Computed values

YNi2Si2 (I4/mmm) | BEEF-vdW | unit cell volume (Z = 2): 150.7 Å³
barium manganese fluoride (Cmc21) | DFT (LDA) | cell volume: 351.6 Å³ | number of atoms in the cell: 24
Li2V7O9 (P-1) | DFT (r2SCAN) | unit cell volume (Z = 1): 167.2 Å³ | volume per atom: 9.290 Å³
RbTlBe2F6 (Imma) | DFT (r2SCAN) | cell volume V (40 atoms): 607.6 Å³
Rb2SnH5F (I4mm) | DFT (PBEsol) | unit cell volume: 304.1 Å³ | number of formula units Z: 2
LaAgAuIn (F-43m) | DFT (r2SCAN) | cell volume: 372.0 Å³ | number of formula units Z: 4
Bi3As5O12 (P1) | r2SCAN+D4 | unit cell volume: 308.6 Å³ | number of atoms in the cell: 20
Mn5Pb2Al (I4/mmm) | hybrid DFT (HSE06) (remark: doubtful: it relaxed to a cell whose proportions differ from the given one's by over 8%) | conventional cell volume (Z = 2): 320.9 Å³
In2SiH2Te2 (Imm2) | DFT (r2SCAN) | unit cell volume (14 atoms): 383.5 Å³
PbRuTeO6 (P312) | SevenNet-0 (machine-learned potential) | unit cell volume (Z = 1): 132.0 Å³
GaSH (P-6m2) | DFT (r2SCAN) | volume of the conventional unit cell: 36.01 Å³ | number of formula units Z: 1
Rb3OI (Pm-3m) | DFT (LDA) | unit-cell volume (Z = 1): 157.3 Å³ | volume per atom: 31.46 Å³
BaInAs (P3m1) | rSCAN | unit cell volume (3 atoms): 99.42 Å³
beryllium hydride (P42/mnm) | PET-OMAD-S (machine-learned potential) | cell volume: 33.41 Å³ | number of atoms in the cell: 6
Y2Co3RhB4C2 (C222) | MACE-MPA-0 (machine-learned potential) | conventional cell volume (Z = 2): 266.7 Å³ | volume per atom: 11.11 Å³
Mg2IrO4 (C2/m) | DFT (r2SCAN) | unit cell volume: 1535 Å³ | number of formula units Z: 22
Be3Zn3S4Se2 (Cm) | PET-OMAD-S (machine-learned potential) | volume of the unit cell: 421.5 Å³ | number of formula units Z: 2
Sc2Se3 (Immm) | r2SCAN+rVV10 | volume of the unit cell (10 atoms): 240.7 Å³
B2NP (P3m1) | DFT (LDA) | volume of the conventional unit cell: 34.04 Å³ | number of formula units Z: 1 | volume per atom: 8.509 Å³
GaAl2P3 (I-4m2) | DFT (PBEsol) | unit cell volume (12 atoms): 244.3 Å³
Hf3AlO (Cmcm) | DFT (r2SCAN) | cell volume (Z = 4): 329.6 Å³
CoPtNi6Si8 (Pm) | DFT (r2SCAN) | conventional cell volume: 196.0 Å³ | number of formula units Z: 1
KLaS2 (R-3m) | DFT (PBEsol) | cell volume V (hexagonal axes, Z = 3): 338.1 Å³ | volume per atom: 28.18 Å³
Ti3VN4 (Pm-3m) | DFT (r2SCAN) | conventional cell volume: 75.12 Å³ | number of atoms in the cell: 8
K2MnCl5Br (I4mm) | MACE-MPA-0 (machine-learned potential) | cell volume V: 510.0 Å³ | number of formula units Z: 2 | volume per atom: 28.34 Å³
TaNbW4Mo2 (P-4m2) | DFT (r2SCAN) | unit cell volume: 129.9 Å³ | number of atoms in the cell: 8
Na5InO4 (P2/m) | DFT (PBEsol) | unit-cell volume: 130.6 Å³ | number of atoms in the cell: 10
TaRuCo (P63/mmc) | DFT (LDA) | unit-cell volume: 78.79 Å³ | number of formula units Z: 2
K2HSeI (P21/m) | TM | unit cell volume (Z = 2): 317.2 Å³
Mn2PtGe (P4/mmm) | DFT (r2SCAN) | cell volume V (4 atoms): 59.08 Å³
CsNaTlAs (Imm2) | r2SCAN+rVV10 | unit-cell volume: 291.8 Å³ | number of formula units Z: 2 | volume per atom: 36.48 Å³
rutile MnF2 (P42/mnm) | DFT (PBE) (remark: not the ground state) | unit cell volume (6 atoms): 82.53 Å³ | volume per atom: 13.76 Å³